First-principles data

With r²SCAN, we obtain for pyrite-type NiSe<sub>2</sub> (space group Pa-3) a net spin moment of 0.00 μB/atom.
Calculations on AgCuZnSiSe4 (space group I-4) (+0.5% biaxial strain in the (100) plane) with HSE12 yield a lowest q = 0 optical phonon frequency ν<sub>opt</sub> (minus sign if imaginary) of 52.74 cm-1.
With r²SCAN+rVV10, we obtain for the (001) surface of monoclinic CuZn(OH)<sub>3</sub>Cl (space group P2<sub>1</sub>/m) (Cl-terminated, with 3 H beneath, from the bulk band edges) a surface ionization energy of 5.51 eV.
With r²SCAN, we obtain for tetragonal IrPt<sub>4</sub> (space group I4/m) a formation energy from the elements of 0.05 eV atom⁻¹.